With PET-MAD, anharmonic (SCPH), on a structure that the potential relaxed and DFT didn't, we obtain for Sc$_3$RuSi$_3$ (space group C2/m) (temperature: 300) a static ω$_{min}$ in the supercell (SCPH, ML potential, T = 300 K) of 66 cm⁻¹, a lowest cell-doubling ω$_{static}$ (SCPH, 300 K, MLIP) of 96 cm⁻¹, an anharmonicity score σ^A with quantum zero-point fluctuations at 300 K from SCPH using an MLIP of 0.18, a vibrational contribution to the free energy at 300 K by SCPH with a machine-learned force field (MLFF) of 8.3 meV per atom, a SCPH stabilisation temperature with a machine-learned force field of 0.0 K and a MLIP-based SCPH anharmonicity σ at T = 300 K excluding zero-point fluctuations of 0.17.